First-principles data

1. AuIrS2 in R-3m, no. 166, calculated at 300 K: DFT-r2SCAN frequency below which heat is carried in 100 nm grains (50%) 93 cm-1, frequency below which heat is carried in 100 nm grains (90%) 160 cm-1
2. LiGaSe2 in Pna21, no. 33, calculated at 300 K: DFT-r2SCAN frequency below which heat is carried in 100 nm grains (50%) 49 cm-1, frequency below which heat is carried in 100 nm grains (90%) 100 cm-1
3. La6RhO12 in R-3, at 600 K: DFT-r2SCAN frequency below which heat is carried in 100 nm grains (50%) 55 cm-1, frequency below which heat is carried in 100 nm grains (90%) 154 cm-1
4. Be2Si2AsP3 in C2, no. 5, calculated at 300 K: DFT-r2SCAN frequency below which heat is carried in 100 nm grains (50%) 127 cm-1, frequency below which heat is carried in 100 nm grains (90%) 232 cm-1
5. ErBi2O4I in P4/mmm, no. 123, calculated at 600 K: DFT-r2SCAN frequency below which heat is carried in 100 nm grains (50%) 72 cm-1, frequency below which heat is carried in 100 nm grains (90%) 322 cm-1
6. CsAlF4 in P-62m, at 300 K: DFT-r2SCAN frequency below which heat is carried in 100 nm grains (50%) 177 cm-1, frequency below which heat is carried in 100 nm grains (90%) 416 cm-1
7. La2ScGaO6 in P21/c, no. 14, calculated at 300 K: DFT-r2SCAN frequency below which heat is carried in 100 nm grains (50%) 69 cm-1, frequency below which heat is carried in 100 nm grains (90%) 263 cm-1
8. CdPdF6 in R-3, no. 148, calculated at 300 K: DFT-r2SCAN frequency below which heat is carried in 100 nm grains (50%) 42 cm-1, frequency below which heat is carried in 100 nm grains (90%) 126 cm-1
9. RbMgBO3 in P213, no. 198, calculated at 300 K: DFT-r2SCAN frequency below which heat is carried in 100 nm grains (50%) 51 cm-1, frequency below which heat is carried in 100 nm grains (90%) 181 cm-1
10. CrAsTe in Pca21, at 300 K: DFT-r2SCAN frequency below which heat is carried in 100 nm grains (50%) 69 cm-1, frequency below which heat is carried in 100 nm grains (90%) 111 cm-1
11. RbFeS2 in C2/c, no. 15, calculated at 300 K: r²SCAN+rVV10 frequency below which heat is carried in 100 nm grains (50%) 68 cm-1, frequency below which heat is carried in 100 nm grains (90%) 216 cm-1
12. PbTe2 in Pa-3, no. 205, calculated at 300 K: r²SCAN+rVV10 frequency below which heat is carried in 100 nm grains (50%) 40 cm-1, frequency below which heat is carried in 100 nm grains (90%) 81 cm-1
13. CuCrO2 in R-3m, no. 166, calculated at 300 K: r²SCAN+U frequency below which heat is carried in 100 nm grains (50%) 178 cm-1, frequency below which heat is carried in 100 nm grains (90%) 304 cm-1
14. NASICON-type CaHf4(PO4)6, calculated at 300 K: DFT-r2SCAN frequency below which heat is carried in 100 nm grains (50%) 54 cm-1
15. Ba2ZnSi2O7 in C2/c, no. 15, calculated at 300 K: DFT-r2SCAN frequency below which heat is carried in 100 nm grains (50%) 57 cm-1, frequency below which heat is carried in 100 nm grains (90%) 211 cm-1
16. ScGaAl2O6 in C2/c, no. 15, calculated at 300 K: DFT-r2SCAN frequency below which heat is carried in 100 nm grains (50%) 106 cm-1, frequency below which heat is carried in 100 nm grains (90%) 360 cm-1
17. NiPO4 in Pnma, at 600 K: r²SCAN+U frequency below which heat is carried in 100 nm grains (50%) 89 cm-1, frequency below which heat is carried in 100 nm grains (90%) 222 cm-1
18. MnV(PO4)2F2 in P-1, no. 2, calculated at 300 K: r²SCAN+U frequency below which heat is carried in 100 nm grains (50%) 95 cm-1, frequency below which heat is carried in 100 nm grains (90%) 357 cm-1
19. Ca2NiN2 in I4/mmm, at 600 K: DFT-r2SCAN frequency below which heat is carried in 100 nm grains (50%) 126 cm-1, frequency below which heat is carried in 100 nm grains (90%) 246 cm-1
20. Cd2OS in I-42d, no. 122, calculated at 300 K: DFT-r2SCAN frequency below which heat is carried in 100 nm grains (50%) 51 cm-1, frequency below which heat is carried in 100 nm grains (90%) 116 cm-1
21. InPO4 in Pnma, no. 62, calculated at 600 K: DFT-r2SCAN frequency below which heat is carried in 100 nm grains (50%) 77 cm-1, frequency below which heat is carried in 100 nm grains (90%) 281 cm-1
22. ordered Cd0.5Zn0.5Te in P3m1, no. 156, calculated at 300 K: r²SCAN+rVV10 frequency below which heat is carried in 100 nm grains (50%) 42 cm-1, frequency below which heat is carried in 100 nm grains (90%) 90 cm-1
23. Sn3O4 in P42/mbc, no. 135, calculated at 600 K: DFT-r2SCAN frequency below which heat is carried in 100 nm grains (50%) 45 cm-1, frequency below which heat is carried in 100 nm grains (90%) 234 cm-1
24. Mg2AlCr3S8 in R-3m, no. 166, calculated at 300 K: DFT-r2SCAN frequency below which heat is carried in 100 nm grains (50%) 96 cm-1, frequency below which heat is carried in 100 nm grains (90%) 248 cm-1
25. half-Heusler YPdSb in F-43m, at 600 K: DFT-r2SCAN frequency below which heat is carried in 100 nm grains (50%) 76 cm-1, frequency below which heat is carried in 100 nm grains (90%) 127 cm-1
26. KAs4O6Br in P6/mmm, no. 191, calculated at 300 K: r²SCAN+rVV10 frequency below which heat is carried in 100 nm grains (50%) 103 cm-1, frequency below which heat is carried in 100 nm grains (90%) 233 cm-1
27. Na3BiO4 in P2/c, no. 13, calculated at 300 K: DFT-r2SCAN frequency below which heat is carried in 100 nm grains (50%) 64 cm-1, frequency below which heat is carried in 100 nm grains (90%) 323 cm-1
28. spinel CoFe2O4 in Fd-3m, no. 227, calculated at 600 K: r²SCAN+U frequency below which heat is carried in 100 nm grains (50%) 91 cm-1, frequency below which heat is carried in 100 nm grains (90%) 245 cm-1
29. Ba3Rh(CN)3 in P63/m, at 300 K: DFT-r2SCAN frequency below which heat is carried in 100 nm grains (90%) 95 cm-1
30. Ca2BN2Cl in Pnma, no. 62, calculated at 600 K: DFT-r2SCAN frequency below which heat is carried in 100 nm grains (50%) 86 cm-1, frequency below which heat is carried in 100 nm grains (90%) 219 cm-1
31. low-temperature La2WO6, calculated at 300 K: DFT-r2SCAN frequency below which heat is carried in 100 nm grains (50%) 54 cm-1, frequency below which heat is carried in 100 nm grains (90%) 340 cm-1
32. NaCrGe2O6 in C2/c, at 600 K: r²SCAN+U frequency below which heat is carried in 100 nm grains (50%) 78 cm-1, frequency below which heat is carried in 100 nm grains (90%) 328 cm-1